Simulation summary

trigonal Hf2 S1 Se7 Ti2 [P3m1, #156] was studied in PET-OMat-S (machine-learned potential) (remark: doubtful: it includes the strain energy of another functional's geometry), where its E_f equals -1.23 eV per atom.

orthorhombic ZnSiN2 was studied in HSE06, where its E_f equals -0.88 eV per atom.

Within HSE06, ZrGe [Fm-3m] (remark: doubtful: it includes the strain energy of another functional's geometry) is found to have an E_f of -0.85 eV per atom.

Within HSE06, triclinic Ca3 S4 Se1 Sr3 Te1 [P1, #1] (superlattice with 1/1 periodicity) is found to have an E_f of -2.18 eV per atom.

Within LDA, Ag6BiPO8 [R3] (remark: doubtful: it includes the strain energy of another functional's geometry) is found to have an E_f of -0.81 eV per atom.

Within r2SCAN+D3(BJ), SiCAs2 [Pmn21] is found to have an E_f of 0.53 eV per atom.

Within SG4, monoclinic Ac1 La1 S4 Tl2 [P2/m, #10] is found to have an E_f of -1.42 eV per atom.

orthorhombic Al1 Ga2 In1 Sb4 [Amm2, #38] was studied in HSE06, where its E_f equals -0.24 eV per atom.

Within r²SCAN, rhombohedral Co2 Fe2 Ge1 [R-3m, #166] is found to have an E_f of -0.13 eV per atom.

Cs3PSeS2 [Cc] was studied in SCAN (remark: doubtful: it includes the strain energy of another functional's geometry), where its E_f equals -1.11 eV per atom.

orthorhombic Hf1 O4 Sn1 [Cmmm, #65] was studied in r2SCANh, where its E_f equals -2.82 eV per atom.

tetragonal Au6 Cu1 V1 [P4/mmm, #123] was studied in LDA (remark: doubtful: it includes the strain energy of another functional's geometry), where its E_f equals 0.07 eV per atom.